compound & space group & functional & remark & result \\
\hline
SnGeTe$_{2}$ & R-3m, no. 166 & PBEsol & - & unit cell volume (hexagonal axes) 679.7 Å³; number of formula units Z 6 \\
Cu$_{4}$ZrTe$_{4}$ & I-42m, no. 121 & r2SCAN & - & unit cell volume (Z = 2) 446.8 Å³ \\
Nd$_{2}$SiO$_{4}$Se & Pbcm, no. 57 & r2SCAN & - & unit cell volume (32 atoms) 493.4 Å³ \\
CsKTe$_{3}$ & Pmmm, no. 47 & PBE & - & unit cell volume 211.4 Å³; number of atoms in the cell 5 \\
PdSe & P42/m & r2SCAN+rVV10 & - & unit cell volume (Z = 8) 316.5 Å³; volume per atom 19.78 Å³ \\
Ba$_{3}$Al$_{8}$ & I4/mmm, no. 139 & PBE & - & unit cell volume (22 atoms) 587.2 Å³ \\
Fe2Ga & P21/m & PBEsol & doubtful: it relaxed to a cell whose proportions differ from the given one's by over 8% & unit cell volume (6 atoms) 70.99 Å³ \\
LiLaMn$_{2}$F$_{8}$ & I422, no. 97 & PBE+U & - & unit cell volume (Z = 2) 322.3 Å³ \\